Computed values

Q: What does DFT-r2SCAN give for SrCoAuP (P4/nmm)?
A: The formation energy is -0.8 eV per atom.

Q: What does DFT-r2SCAN give for RbFeH4 (C2/m)?
A: The formation energy is 0.0 eV per atom.